First-principles data

- ZrMoSi2C4 (space group P3m1), P3m1 order with 20% unlike pairs: AM05 (remark: doubtful: it includes the strain energy of another functional's geometry) energy difference ΔE with respect to the P3m1 arrangement having 40% dissimilar-atom pairs -93.46 meV/atom